When monoclinic Rb2Te3Th [C2/m, #12] is calculated with r2SCAN+rVV10, the volume is 41.4 Å³/atom. We ran r2SCAN on a randomly substituted solid solution of (GdxY1−x)2WO6 (x = 0.25) [P2_12_12_1, #19] and found that its mean nearest neighbour distances (Gd–O) is 2.36 Å and its mean nearest neighbour distances (Y–O) is 2.34 Å. When trigonal Ba3NbO9SrTa [P3m1, #156] is calculated with r2SCAN+D3(BJ)-ATM, the mean electronic relative permittivity is 4.185, the long-wavelength refractive index (mean over directions) is 2.046 and the birefringence (extraordinary less ordinary index) is -0.063. When rhombohedral O3Rb2Sn2 [R-3m, #166] is calculated with r2SCAN + spin-orbit coupling, the undoped conductivity over relaxation time (a, 600 K) is 1.1e-05 ×10¹⁸ per Ω m s, the undoped conductivity over relaxation time (a, 900 K) is 0.0013 ×10¹⁸ per Ω m s, the undoped conductivity over relaxation time (c, 600 K) is 7.1e-06 ×10¹⁸ per Ω m s and the undoped conductivity over relaxation time (c, 900 K) is 0.00089 ×10¹⁸ per Ω m s. When monoclinic As4Ca3In2 [C2/m, #12] is calculated with r2SCAN+SOC, the hole mass (harmonic mean over directions) is 0.505 m_e. When cubic ReSTe [F-43m, #216] ([110] axis strained uniaxially by +1.5%) is calculated with HSE06, the calculated band gap is 0.43 eV. We ran r2SCAN with HSE06 band edges on Cu_i in monoclinic copper germanium sulfide (at the defect's most favorable μ limit) (remark: further charges may be stable) and found that its formation energy with Fermi level at valence band top (charge +1) is 1.02 eV and its formation energy with Fermi level at valence band top (charge -1) is 3.38 eV. We ran r2SCAN + spin-orbit coupling on electrons in GaNbO4 [C2/m] and found that its Seebeck coefficient at 300 K (doping 1e+18 per cm³) is -666 μV/K, its Seebeck coefficient at 300 K (doping 1e+19 per cm³) is -468 μV/K, its Seebeck coefficient at 300 K (doping 1e+20 per cm³) is -270 μV/K and its Seebeck coefficient at 300 K (doping 1e+21 per cm³) is -89 μV/K. When tetragonal GeMgPt5 [P4/mmm, #123] is calculated with r2SCAN, the states at Fermi level with spin-orbit coupling is 0.62 per eV per atom. We ran r2SCAN on monoclinic S4Sc3Zr [P2/c, #13] and found that its formation energy is -1.98 eV/atom. We ran r2SCAN+rVV10 on tetragonal As4CdIn2Sn [I-42m, #121] (T/K = 600) and found that its lattice thermal conductivity (a) is 5.1 W/(m K), its lattice thermal conductivity (b) is 5.1 W/(m K) and its lattice thermal conductivity (c) is 5.0 W/(m K). When Cs2HgBr2F2 [I4/mmm] is calculated with r2SCAN+rVV10 shifted to the HSE06 gap, the refractive index at 589 nm (across c) is 1.75 and the refractive index at 589 nm (along c) is 1.93. We ran r2SCAN on hexagonal CaCuNi4 [P-6m2, #187] and found that its colour CIELAB (L*) is 82, its colour CIELAB (a*) is 1, its colour CIELAB (b*) is 5 and its colour CIELAB (C*) is 5. We ran PBEsol+DMFT on Mo_W in monoclinic strontium cobalt tungstate (1-in-4 replacement) and found that its largest lasting moment of a d shell in the paramagnet is 2.831 μB and its largest instantaneous moment of a d shell is 2.869 μB. When FeRuPt6 [C2/m] is calculated with r2SCAN, the states at the Fermi level per eV per atom of its element (Fe 3d) is 0.43, the states at the Fermi level per eV per atom of its element (Ru 4d) is 1.06 and the states at the Fermi level per eV per atom of its element (Pt 5d) is 0.74. When F_O in triclinic C6H4O4N2·H2O [P-1, #2] is calculated with the study of a defect in HSE06 (with r2SCAN+rVV10's lattice and size correction), the defect's deepest level by HSE06, from the nearer band edge is 1.04 eV and the dopant donor level below the conduction-band bottom, by HSE06 is 1.04 eV.